Calculated properties

At the r2SCAN+rVV10 level, Na5UTe5 [C2/m] shows a magnetic moment of 0.00 Bohr magnetons per atom. According to r2SCAN+rVV10, Ce2TeS2 [P-3m1] has a magnetic moment of 0.00 Bohr magnetons per atom. At the r2SCAN+rVV10 level, Pd3V2O10 [P42/mnm] (remark: the magnetic order is undecided) shows a magnetic moment of 0.00 Bohr magnetons per atom. At the r²SCAN level, CuPdP2O7 [C2/c] shows a magnetic moment of 0.09 Bohr magnetons per atom. According to r2SCAN+rVV10, Cs2HgSnSe4 [C2/c] has a magnetic moment of 0.00 Bohr magnetons per atom. At the r²SCAN level, Na2Tl3RuO6 [C2/m] shows a magnetic moment of 0.10 Bohr magnetons per atom. At the r²SCAN level, TiVRh2 [Amm2] shows a magnetic moment of 0.00 Bohr magnetons per atom. At the r2SCAN+U+rVV10 level, CoSb2O3Br2 [P-1] shows a magnetic moment of 0.00 Bohr magnetons per atom.